Computed values

* SnBa2Se2S2 in #11, temperature: 300 K: r²SCAN+rVV10 third-order force as a percentage of the second-order force for classical thermal displacements 20, percentage contribution of four-phonon processes to the scattering of heat-carrying phonons 19, percentage of lattice thermal conductivity from wave-like tunnelling 18